| formula | space group | case | method | remark | result |
|---|---|---|---|---|---|
| orthorhombic PtCs2I2Br2 | Pmm2 | - | HSE06 | - | volume 48 Å³ per atom |
| triclinic RbSbS2 | P-1 | - | r2SCAN+rVV10 | - | shear modulus G 12.0 GPa; Young's modulus 30.3 GPa; Poisson's coefficient ν 0.27; density 3.85 g/cm3; bulk modulus 21.0 GPa; universal anisotropy 0.90 |
| orthorhombic bismuth thiophosphate(101) | Ibca | BiS4-terminated, with S beneath | r2SCAN+rVV10 | - | azimuthally averaged tensile surface stress 0.0 N/m |
| aluminum (111)/yttrium phosphate (110) | - | - | r2SCAN+rVV10 | this method failed a lab check: work of separation | interface separation energy 0.532 J m⁻² |
| orthorhombic Cu2SrO3 | Cmmm | - | r2SCAN+U | - | net magnetic moment μ 0.0 Bohr magnetons per atom |
| MnCo | R-3m | - | r²SCAN | - | calculated bandgap 0.0 eV |
| Sr(111) on LiNbO3(11−20) (lithium niobate structure) | - | - | r2SCAN+rVV10 | this method failed its lab check | work of interfacial separation per unit area 1.58 J m⁻²; interfacial work of adhesion (bounded above by 2γ of the metal) 0.86 J m⁻²; equilibrium contact angle 0 deg |
| In3AlSb4 | Pc | - | r²SCAN | - | ΔE_f -0.2 eV atom⁻¹ |
| rhombohedral ordered BaGa0.5Al0.5 | R3m | - | r2SCAN+rVV10 | - | energy above the ground-state hull 23 meV atom⁻¹; cohesive energy (E_coh) 3.18 eV atom⁻¹; density 3.87 g/cm3 |
| orthorhombic BiSb3 | Pmm2 | - | r2SCAN+rVV10 | - | DOS at E_F with SOC 0.08 per eV per atom |
| hexagonal chromium monosulfide | P63/mmc | - | r²SCAN | - | calculated bandgap 0.0 eV |
| KLaTiO4 | P4/nmm | at 300 K | r²SCAN | - | median mean free path of heat-carrying phonons 14 nm; v_median of heat-carrying phonons 3.1 km/s; median relaxation time τ of the heat carriers 5.0 ps |
| (GeO2)0.61(SiO2)0.39 glass | - | - | r2SCAN+rVV10 | a learned potential made the glass | density 3.150 g/cm3; Young's modulus 53.947 GPa; mean cation coordination number 4.020; mean bond distance 1.700 Å; formation energy -2.191 eV atom⁻¹ |
| Cs2LiAgF4 | I-4 | - | r2SCAN shifted to the HSE06 gap | - | direct absorption onset at α = 1 μm⁻¹ 5.56 eV; calculated absorption threshold measured from the band-gap energy 0.88 eV; direct absorption onset at α = 10 μm⁻¹ 7.46 eV; direct contribution to the absorption coefficient at 589 nm 0.00 per μm; ideal PCE at 0.5 μm absorber thickness (direct transitions only) 0.0 % |
| hexagonal Pd5Y3 | P-62m | - | r²SCAN | - | 400–700 nm absorption cross section per volume of a sphere in water in the small-particle limit 16 μm²/μm³; 700–1350 nm absorption cross section per volume of a sphere in water in the small-particle limit 7.2 μm²/μm³ |
| orthorhombic CaLiAs | Pnma | - | r²SCAN | - | ΔE_f -1.2 eV atom⁻¹ |
| trigonal V3OI7 | P3m1 | - | r2SCAN+U+rVV10 | - | μ_V 1.64 μB; μ_O -0.09 μB |
| a-Nb0.8Sc0.2O2.3 in contact with 4H-SiC | - | - | r2SCAN with hybrid band edges | a learned potential made the glass | ΔE_v (barrier for holes) 2.32 eV |
| monoclinic TcPb2F8 | C2/m | - | r2SCAN shifted to the HSE06 gap | - | long-wavelength refractive index 1.69; high-frequency dielectric constant 2.87; RI at 589 nm 1.72; optical birefringence (λ → ∞) 0.035; optical anisotropy Δn (589 nm) 0.036; Abbe no. 41 |
| cubic Ag2As2O7 | Fd-3m | - | HSE06 | - | calculated bandgap 0.9 eV |
| tetragonal Ga3Pr5 | P4/ncc | - | r²SCAN | - | density of states at the Fermi energy 0.75 per eV per atom |
| tetragonal Ti2Sr3O5F4(101) | I4/mmm | F-terminated, with TiO beneath and, on the other side, F-terminated, with Sr beneath | r²SCAN | - | averaged surface energy E_surf 0.88 J m⁻²; directionally averaged mean tensile surface stress f 1.3 N/m |
| hexagonal ZrMgN2 | P63/mmc | - | r²SCAN | - | calculated bandgap 0.5 eV |
| cubic GaIrTiMg | F-43m | - | MACE-MPA-0+D3(BJ) (machine-learned potential) | - | volume 15 Å³ per atom |